Simulation summary

Compound & Space group & Functional & DOS at the Fermi level [per eV per atom] \\
\hline
MgNi2Pt9 & P4/mmm, No. 123 & r2SCAN meta-GGA & 1.04 \\
NiCoSe2 & P-4m2, No. 115 & r2SCAN+rVV10 & 0.57 \\
V7Ge & I4/mmm, No. 139 & r2SCAN meta-GGA & 0.89 \\
TaCo5Ga4 & P4/mmm, No. 123 & r2SCAN meta-GGA & 0.33 \\
La3PdAg & P-1, No. 2 & r2SCAN meta-GGA & 0.85 \\
NiPd5Cu4 & P4/mmm & r2SCAN meta-GGA & 0.46 \\
V2RhPt5 & Pbam & r2SCAN meta-GGA & 0.92 \\
Y6Sb5Se & C2/m & r2SCAN+rVV10 & 0.19 \\
La4Ru2Ag & Cc, No. 9 & r2SCAN meta-GGA & 0.60 \\
Mg2TiTaN4 & P2/m, No. 10 & r2SCAN meta-GGA & 0.25 \\
Zr4NbGa3 & I4/mcm & r2SCAN meta-GGA & 0.64 \\
PtCuZnGa & F-43m, No. 216 & r2SCAN meta-GGA & 0.27 \\